DFT results

According to r²SCAN+rVV10 shifted to the HSE06 gap, indium(III) selenide [C2/m] has a theoretical absorption edge offset above E$_{g}$ of 0.18 eV, a lowest photon energy with direct absorption coefficient α$_{dir}$ ≥ 10 μm⁻¹ of 2.12 eV, a direct absorption coefficient at 589 nm of 9.3 per μm and an ideal solar cell efficiency η (thickness L = 0.5 μm, direct absorption) of 23.4 %. According to RS-DDH, high-temperature tetragonal niobium oxyphosphate (on the lattice of NbAsO5) has a theoretical electronic band gap of 5.5 eV. According to r²SCAN with HSE06 band edges, substitutional Al on the Ge site ($\mathrm{Al_{Ge}}$) in Ca$_{2}$Ge$_{7}$O$_{16}$ [P-4b2] (site 4g at 0.37 0.87 0) has an acceptor level (0/-) above E$_{v}$ of 1.68 eV and an acceptor level (0/-) below E$_{c}$ of 3.37 eV. At the DFT-r2SCAN level, Ti$_{2}$TaZn [P4/mmm] shows an average QTAIM charge of Ti of 0.93 e, an average QTAIM charge of Ta of -0.87 e and an average QTAIM charge of Zn of -0.98 e. According to DFT-r2SCAN, Mg$_{5}$Ni$_{9}$P$_{7}$ [P-6] has a ΔH$_{f}$ of -0.6 eV atom⁻¹. According to HSE06+SOC, holes in Cu2ZrTeSeS [C2/m] has a Seebeck coefficient α for a doping density of 1e+18/cm³ at 900 K of 346 uV/K, a Seebeck coefficient α for a doping density of 1e+19/cm³ at 900 K of 335 uV/K and a Seebeck coefficient α for a doping density of 1e+20/cm³ at 900 K of 150 uV/K. According to r²SCAN+rVV10 with HSE06 band edges, the cubic Gd$_{2}$O$_{3}$(110)/cubic InAs(110) heterojunction (remark: 4f levels left out) has a VBO (Gd$_{2}$O$_{3}$ relative to InAs) of -2.11 eV and a CBO (Gd$_{2}$O$_{3}$ relative to InAs) of 2.99 eV. At the DFT-r2SCAN level, La$_{3}$PtAu$_{3}$ [C2/m] shows a ΔH$_{f}$ of -1.0 eV atom⁻¹. According to r²SCAN+rVV10, the tetragonal Cu$_{2}$CdGeSe$_{4}$(103)/tetragonal CuGaSe$_{2}$(103) interface has a W$_{sep}$ of 1.28 J m⁻², a minimum interfacial distance of 2.36 Å and an interface dipole barrier of -0.569 eV. At the G0W0 from r²SCAN level, SnBi2Sb2 [P-3m1] (start: r²SCAN) shows a G0W0 electron lifetime at 2 eV of 9.2 fs, a mean free path for inelastic scattering of 2 eV electrons at the G0W0 level of 10.1 nm, a τ$_{h}$ at 2 eV (G₀W₀) of 9.9 fs, a hot-hole inelastic mean free path λ$_{h}$ at 2 eV from one-shot GW of 8.0 nm and a mean free path for inelastic scattering of 5 eV electrons at the G0W0 level of 1.8 nm. At the r²SCAN+rVV10 level, BaYBSe4 [P21/m] shows a barium electric field gradient (V$_{zz}$) of 6.44 ×10²¹ V/m², an EFG asymmetry parameter η at the Ba site of 0.09, an unsigned quadrupole coupling constant (QCC) of Ba of 36.7 MHz, a highest-frequency Ba NQR line of 18.4 MHz, an yttrium electric field gradient (V$_{zz}$) of -5.60 ×10²¹ V/m² and an EFG asymmetry parameter η at the Y site of 0.99. At the DFT-PBEsol level, RbKMgH$_{4}$ [I4mm] (at 5 GPa) shows a volume per atom of 14 Å3/atom. At the r²SCAN shifted to the HSE06 gap level, CaCoOS [P6$_{3}$mc] shows an ordinary refractive index at 589 nm of 2.33 and a n (E ∥ c, λ = 589 nm) of 2.11. At the DFT-r2SCAN level, Ca$_{2}$GdBiO$_{6}$ [R3] shows a μ_0M_s of 0.56 T. According to DFT-r2SCAN, SrLuGe4N7 [P63mc] has a distance between the nearest germanium and nitrogen atoms of 1.82 Å, a distance between the nearest lutetium and nitrogen atoms of 2.28 Å and a distance between the nearest strontium and nitrogen atoms of 3.02 Å. At the DFT-r2SCAN level, AlCr$_{3}$Te$_{6}$ [P-31m] shows a net magnetic moment μ of 0.9 Bohr magnetons per atom. According to DFT-r2SCAN, Pa$_{2}$MoO$_{6}$ [I4/mmm] has a net magnetic moment μ of 0.0 Bohr magnetons per atom. According to DFT-r2SCAN, AgAl(SO$_{4}$)$_{2}$ [C2/m] has a Frohlich constant for electrons of 3.55, a stabilisation energy of the electron polaron of 183 meV, a polaron effective mass m*$_{p}$ (electron) of 1.4 mₑ, a hole Fröhlich coupling constant of 9.90 and an average longitudinal optical (LO) phonon energy of 49 meV. At the DFT-r2SCAN level, ScTiNiSi2 [C2/m] (remark: metallic, and in good metals electrons carry most of the heat) shows a ratio of bulk modulus to shear modulus of 1.72, a longitudinal wave velocity of 7.47 km/s, a speed of sound (transverse waves) of 4.28 km/s, an average speed of sound of 4.75 km/s, a Debye temperature (Θ$_{D}$) of 576 K and a minimum lattice thermal conductivity of 1.5 W m⁻¹ K⁻¹. According to r²SCAN+rVV10, V$_{4}$SiTe$_{4}$ [Pbam] has a silicon electric field gradient (V$_{zz}$) of 2.28 ×10²¹ V/m² and an EFG asymmetry parameter η at the Si site of 0.11. According to r²SCAN+rVV10, PuBr2Cl4 [C2/m] has a theoretical minimum direct band gap of 0.31 eV. According to DFT-r2SCAN, Na4Hf2Ge3O12 [R-3c] has a n(O 2p) per atom summed over filled states of 5.1 and an occupied O 2p band center relative to the valence band maximum of -1.87 eV. At the r²SCAN+rVV10 level, Y$_{6}$TcI$_{10}$ [P-1] shows a net magnetic moment μ of 0.0 Bohr magnetons per atom. At the r²SCAN+U level, cubic double perovskite MnO6Sr2W shows a strontium electric field gradient (V$_{zz}$) of 0.00 ×10²¹ V/m², a manganese electric field gradient (V$_{zz}$) of -0.014 ×10²¹ V/m², an EFG asymmetry parameter η at the Mn site of 0.00, an unsigned quadrupole coupling constant (QCC) of Mn of 0.110 MHz, a highest-frequency Mn NQR line of 0.033 MHz and a tungsten electric field gradient (V$_{zz}$) of -0.045 ×10²¹ V/m². According to DFT-r2SCAN, Na$_{10}$Be$_{4}$Si$_{4}$O$_{17}$ [P-43m] (remark: without LO-TO splitting) has a highest Γ-point phonon frequency of 1073 1/cm. Experiment gives TlClO4 (Pnma) a bulk modulus of 18 GPa. According to DFT-r2SCAN, thallium(I) perchlorate [Pnma] has a band gap pressure coefficient of 10.5 meV/GPa, a theoretical ∂E$_{g}$/∂(ln V) of -0.22 eV, a theoretical direct-gap volume deformation potential a$_{V}$ of -1.53 eV and a bulk modulus B of 20.8 GPa. According to DFT-r2SCAN, TaNb$_{2}$W [P4/mmm] has a n(Ta 5d) per atom summed over filled states of 3.9, a mean energy of the filled tantalum 5d states measured from the Fermi level of -1.73 eV, a n(Nb 4d) per atom summed over filled states of 4.3, a mean energy of the filled niobium 4d states measured from the Fermi level of -1.89 eV, a n(W 5d) per atom summed over filled states of 4.9 and a mean energy of the filled tungsten 5d states measured from the Fermi level of -1.89 eV. According to DFT-PBEsol, SnGe$_{2}$N$_{4}$ [Imma] has a ΔH$_{f}$ of 0.0 eV atom⁻¹. At the r²SCAN+rVV10 level, the tetragonal TiAl$_{3}$(101)/trigonal Ge$_{2}$As$_{2}$Te$_{5}$(0001) interface (remark: this method failed a lab check: work of separation) shows a W$_{sep}$ of 1.35 J m⁻². At the DFT-r2SCAN level, MgZrZn [I4mm] shows a K$_{0}$ of 73 GPa. At the DFT-r2SCAN level, CdSeO4 [Pmn21] (remark: signs depend on the cell's orientation) shows a piezoelectric strain constant d15 of -17.5 pC/N, a piezoelectric strain constant d24 of -2.5 pC/N, a piezoelectric strain constant d31 of -19.8 pC/N, a piezoelectric strain constant d32 of 15.0 pC/N and a piezoelectric strain constant d33 of 18.0 pC/N. According to r²SCAN+U, CuNpO$_{4}$ [P2$_{1}$/c] has a volume per atom of 13 Å3/atom.